Computed values

## Sc₅In₂Si [I4/mcm, no. 140]
r2SCAN results
energy above the convex hull: 29 meV atom⁻¹
cohesive energy (E_coh): 4.27 eV per atom
DOS(EF): 0.86 per eV per atom
Sommerfeld constant without mass enhancement: 16.24 mJ/(mol K²)
mass per unit volume: 4.60 g/cm³

## Cu₂GeSe₃ [Cc, no. 9]
r2SCAN results
S_vib(50 K): 30.6 J/(mol K)
S_vib(100 K): 84.6 J/(mol K)
S_vib(200 K): 168.0 J/(mol K)
S_vib(298 K): 223.2 J/(mol K)
S_vib(600 K): 325.2 J/(mol K)
S_vib(1000 K): 400.8 J/(mol K)
experimental value: Cu2GeSe3 (Imm2): standard entropy 233.3 J/(mol K) (298 K, EMF)

## Zr₃Mo₂ [R-3m, no. 166], fixed Ti₃Mo₂ cell
PBEsol+DMFT results
linear specific heat coefficient γ: 12.730 mJ/(mol K²)

## YNb₂N₄ [Cmcm, no. 63]
r2SCAN results
energy above the convex hull: 0.0 meV atom⁻¹
cohesive energy (E_coh): 6.62 eV per atom
DOS(EF): 0.18 per eV per atom
Sommerfeld constant without mass enhancement: 2.87 mJ/(mol K²)
mass per unit volume: 6.69 g/cm³

## Tl2UTe3O12 [R-3m]
r2SCAN results
energy above the convex hull: 33 meV atom⁻¹
cohesive energy (E_coh): 4.31 eV per atom
DOS(EF): 0.10 per eV per atom
Sommerfeld constant without mass enhancement: 4.0 mJ/(mol K²)
mass per unit volume: 6.89 g/cm³
DFT+SOC formation energy: -1.472 eV per atom

## Zr₃MoRu₂ [P4/mmm, no. 123]
PBEsol+DMFT results
linear specific heat coefficient γ: 12.054 mJ/(mol K²)

## Mn₃O [P6₃22, no. 182], fixed Mn₃N cell
PBEsol+DMFT results
linear specific heat coefficient γ: 72.96 mJ/(mol K²)

## Sc₂PdZn [P4/mmm, no. 123]
r2SCAN results
energy above the convex hull: 0.0 meV atom⁻¹
cohesive energy (E_coh): 4.07 eV per atom
DOS(EF): 0.61 per eV per atom
Sommerfeld constant without mass enhancement: 5.76 mJ/(mol K²)
mass per unit volume: 5.98 g/cm³

## amorphous Si67B33 oxide
r²SCAN+rVV10 results
remark: a learned potential made the glass
vibrational entropy (300 K): 1.66 k_B per atom
vibrational zero-point energy: 113 meV atom⁻¹

## TiFeCoGa (110) [F-43m, no. 216], slab thickness = 8.1 Å
PBEsol+DMFT results
linear specific heat coefficient γ: 14.980 mJ/(mol K²)

## V₃PtC [Pm-3m, no. 221]
r2SCAN results
energy above the convex hull: 70 meV atom⁻¹
cohesive energy (E_coh): 6.01 eV per atom
DOS(EF): 0.57 per eV per atom
Sommerfeld constant without mass enhancement: 6.75 mJ/(mol K²)
mass per unit volume: 9.60 g/cm³
DFT+SOC formation energy: -0.544 eV per atom

## monoclinic Sr₂CaWO₆
r2SCAN results
S_vib(50 K): 18 J/(mol K)
S_vib(100 K): 65 J/(mol K)
S_vib(200 K): 156 J/(mol K)
S_vib(298 K): 229 J/(mol K)
S_vib(600 K): 383 J/(mol K)
S_vib(1000 K): 505 J/(mol K)